Calculated properties

orthorhombic CrLi3Rb2O4 (Ibam)
functional: r²SCAN
remark: another spin order may be lower
magnetic moment per formula unit: 3.0 μB

monoclinic Mg2V2O7 (magnesium pyrovanadate) (C2/c)
functional: r²SCAN
magnetic moment per formula unit: 0.00 μB

orthorhombic GaAl2Co2Si (Imma)
functional: r²SCAN
magnetic moment per formula unit: 0.24 μB

monoclinic Ca4GdO(BO3)3 (GdCOB) (Cm)
functional: rVV10
magnetic moment per formula unit: 7.00 μB

tetragonal Pd6Ni3Sb (P4/nmm)
functional: r²SCAN
remark: the magnetic order is undecided
magnetic moment per formula unit: 0.00 μB

trigonal Cd3I2 (P-3m1)
functional: r²SCAN+rVV10
magnetic moment per formula unit: 0.00 μB

η-Zn2Mg (P63/mmc)
functional: r²SCAN
magnetic moment per formula unit: 0.00 μB

triclinic Sb2SiSe7 (P-1)
functional: r²SCAN+rVV10
magnetic moment per formula unit: 0.00 μB

tetragonal Mn2SrSiP (P4/mmm)
functional: r²SCAN
magnetic moment per formula unit: 0.00 μB

trigonal HfCrNSe2 (P3)
functional: r²SCAN+rVV10
remark: the magnetic order is undecided
magnetic moment per formula unit: 3.02 μB

hexagonal Fe6ErGe6 (P6/mmm)
functional: r²SCAN
remark: 4f moments left out
magnetic moment per formula unit: 0.00 μB

orthorhombic copper germanate
functional: LDA
remark: not the ground state
magnetic moment per formula unit: 0.00 μB

spinel cadmium chromium selenide
functional: RPBE
magnetic moment per formula unit: 6.00 μB

tetragonal BiPr2O2 (I4/mmm)
functional: PBEsol
remark: other calculations of this phase find no net moment
magnetic moment per formula unit: 3.77 μB

trigonal BeCl2 (beryllium chloride) (P-3m1)
functional: vdW-DF3-opt2
magnetic moment per formula unit: 0.00 μB

Mg7Pt2Au2 (Imm2)
functional: r²SCAN
magnetic moment per formula unit: 0.00 μB

Be2CoS3 (I-4m2)
functional: r²SCAN
magnetic moment per formula unit: 0.00 μB

orthorhombic Co3KF10 (Pma2)
functional: r²SCAN
magnetic moment per formula unit: 0.00 μB

RbPb2F5 (I4/mcm)
functional: r²SCAN
magnetic moment per formula unit: 0.00 μB

tetragonal AgCs4Br2Cl (P4/mmm)
functional: r²SCAN
magnetic moment per formula unit: 0.00 μB

tetragonal Al3Li3Sb4 (P-42m)
functional: r²SCAN+rVV10
magnetic moment per formula unit: 0.00 μB

monoclinic MoSrSiO6 (P2)
functional: r²SCAN
magnetic moment per formula unit: 0.00 μB

rhombohedral Al3O7P (R3m)
functional: PBE
magnetic moment per formula unit: 0.00 μB

trigonal Co4Fe3Ge2 (P-3m1)
functional: r²SCAN
magnetic moment per formula unit: 14.10 μB